Computed values

[GAM] CeIn2 (space group Cmmm): net spin moment = 0.00 μ_B/atom
[r2SCAN] Fe3Ni5 (space group Cmmm): net spin moment = 1.55 μ_B/atom
[LDA] Mn2TiS6 (space group P-3m1, no. 164): net spin moment = 0.64 μ_B/atom
[r²SCAN+D4] BiSe2 (space group R-3m, no. 166): net spin moment = 0.00 μ_B/atom
[r2SCAN] CoRhFeSi (space group F-43m, no. 216): net spin moment = 1.40 μ_B/atom
[r²SCAN+rVV10] Bi4O2(SO4)S3 (space group P-1): net spin moment = 0.00 μ_B/atom
[r2SCAN] Ba2Zn3Se5 (space group I-4m2): net spin moment = 0.00 μ_B/atom
[r²SCAN+U+rVV10] Magnéli phase V5O9: net spin moment = 0.50 μ_B/atom